Simulation summary

With DFT (r2SCAN), we obtain for LaNi$_2$In$_2$ intermetallic (#12) a high-energy cut-off of the phonon spectrum of 28 meV.